First-principles data

Formula  Symmetry  Functional  Result
indium nitride  Pnma  r2SCAN  unit cell volume 267.0 Å³; number of atoms in the cell 16; volume per atom 16.69 Å³
Ag2LaSi2  I4/mmm  LDA  unit cell volume (10 atoms) 186.1 Å³
zinc germanate  Cmc21  PBEsol  unit cell volume 270.1 Å³; number of atoms in the cell 28
Hf5Se3S  Cm  r2SCAN  unit cell volume 371.9 Å³; number of formula units Z 2; volume per atom 20.66 Å³
RhAu2Hg2Cd3  C2/m  PBEsol  unit cell volume 636.8 Å³; number of formula units Z 4; volume per atom 19.90 Å³
MnMg3O4  Cmmm  rigid-ion Morse (force field)  unit cell volume (Z = 2) 157.9 Å³
CoPt2Cu  P2/m  PBEsol  unit cell volume 53.08 Å³; number of formula units Z 1
Sc3Y5Sb8  R-3m  r2SCAN  unit cell volume (hexagonal axes, Z = 3) 1359 Å³
Ti3Zr2C5  Immm  PET-OMAD-S (machine-learned potential)  unit cell volume 221.3 Å³; number of atoms in the cell 20
Mo5CaO8  P21/c  HSE06  unit cell volume (Z = 4) 635.0 Å³
ScZnIn  P-62m  SevenNet-l3i5 (machine-learned potential)  unit cell volume (Z = 3) 181.0 Å³; volume per atom 20.11 Å³
GaIn5Sb6  C2  MACE-MPA-0 (machine-learned potential)  unit cell volume 838.9 Å³; number of formula units Z 2; volume per atom 34.95 Å³
beryllium oxide  P42/mnm  PET-OMAD-S (machine-learned potential)  unit cell volume (Z = 4) 57.19 Å³
pentacopper silicide  P-62m  r2SCAN  unit cell volume (Z = 1) 69.12 Å³
GaB5N3P3  P3m1  rev-vdW-DF2  unit cell volume (Z = 1) 118.5 Å³
antifluorite magnesium germanide  -  HSE06  unit cell volume (Z = 4) 259.0 Å³